DFT results

orthorhombic ZrSi₂CGe₂ in Imm2, orthorhombic
functional: PET-MAD-S 1.6 (machine-learned potential)
unit-cell volume: 225.7 Å³
number of formula units Z: 2
volume per atom: 18.81 Å³

tetragonal Cu₇Mn in I4/mmm, tetragonal
functional: MACE-MPA-0 (machine-learned potential)
unit-cell volume: 198.1 Å³
number of formula units Z: 2
volume per atom: 12.38 Å³

monoclinic InZnCuSe₃ in Cm, monoclinic
functional: PBEsol
unit-cell volume (12 atoms): 282.0 Å³
volume per atom: 23.50 Å³

orthorhombic V₄BC₂ in Cmcm, orthorhombic
functional: r2SCAN
unit-cell volume: 275.0 Å³
number of formula units Z: 4

tetragonal Ni₂PdSc₃ in P4/mmm, tetragonal
functional: r2SCAN+rVV10
unit-cell volume: 97.01 Å³
number of formula units Z: 1

Sc2CuGa2 in C2/m
functional: PBEsol
unit-cell volume: 348.5 Å³
number of atoms in the cell: 20

tetragonal In₂Fe₆N in P4/mmm, tetragonal
functional: PET-OMat-S (machine-learned potential)
unit-cell volume (Z = 1): 114.6 Å³

CsB3O5 in P212121
functional: r2SCAN+D3
unit-cell volume: 477.7 Å³
number of formula units Z: 4

cubic GaRhAs in F-43m, cubic
functional: r2SCAN
unit-cell volume (Z = 4): 204.2 Å³

monoclinic Mg₄SrO₅ in P2₁/m, monoclinic
functional: r2SCAN
unit-cell volume: 931.2 Å³
number of atoms in the cell: 80

cubic Mo₄TaSc in F-43m, cubic
functional: SCAN
unit-cell volume: 414.7 Å³
number of atoms in the cell: 24

rhombohedral AlNi₃RbO₈ in R3m, rhombohedral
functional: r2SCAN+rVV10
unit-cell volume (hexagonal axes): 539.8 Å³
number of formula units Z: 3

tetragonal Mn₄CP in I422, tetragonal
functional: r2SCAN
unit-cell volume (12 atoms): 132.6 Å³

tetragonal AlB₄P₄Sb in I-4, tetragonal
functional: PET-OMAD-S (machine-learned potential)
unit-cell volume: 283.7 Å³
number of atoms in the cell: 20

Ni2Ge in Pnma
functional: PET-OMat-S (machine-learned potential)
unit-cell volume (12 atoms): 142.8 Å³

tetragonal AgZn₂Nb in P4/mmm, tetragonal
functional: PBEsol
unit-cell volume: 61.36 Å³
number of atoms in the cell: 4

tetragonal AlPd₄BaSi₂ in P4/mmm, tetragonal
functional: r2SCAN
unit-cell volume (Z = 1): 152.2 Å³
volume per atom: 19.03 Å³

α-oxygen (O)
functional: rVV10
unit-cell volume: 69.16 Å³
number of atoms in the cell: 4

zinc-blende AlSb
functional: HSEsol
unit-cell volume: 230.3 Å³
number of atoms in the cell: 8

rhombohedral VAu₃SSe₃ in R3m, rhombohedral
functional: PBEsol
unit-cell volume (hexagonal axes, 24 atoms): 614.2 Å³

orthorhombic VTa₂HfO₈ in C222, orthorhombic
functional: r2SCAN
unit-cell volume: 313.4 Å³
number of atoms in the cell: 24

SrGd2Fe2O7 in I4/mmm
functional: r2SCAN+U
unit-cell volume (24 atoms): 307.2 Å³
volume per atom: 12.80 Å³

Nb2C in P-3m1
functional: r2SCAN
unit-cell volume: 42.36 Å³
number of atoms in the cell: 3
volume per atom: 14.12 Å³

monoclinic BaSrO₄ in C2/m, monoclinic
functional: r2SCAN
unit-cell volume: 192.7 Å³
number of formula units Z: 2